Simulation summary

AlInAuCuTe4 in No. 82 by r²SCAN => hole mass (harmonic mean over directions) 0.125 m_e, shear modulus (Hill average) 20.82 GPa, Young's modulus (Hill average) 55.16 GPa, energy of mixing from Cu2InAlTe4 and Au2InAlTe4 in the I-42m structure -2.323 meV/atom, Poisson's ratio (Hill average) 0.325, longitudinal speed of sound in a polycrystal 3.572 km/s
ZnCd2Sn2Te5 in No. 160 by r²SCAN => hole mass (harmonic mean over directions) 0.446 m_e
FrK3Cl4 in Cmmm by r²SCAN (remark: doubtful) => hole mass (harmonic mean over directions) 1.743 m_e
AlInBSb3 in No. 31 by r²SCAN => hole mass (harmonic mean over directions) 0.082 m_e, shear modulus (Hill average) 35.88 GPa, Young's modulus (Hill average) 89.41 GPa, Poisson's ratio (Hill average) 0.246, Vickers hardness (empirical estimate) 5.418 GPa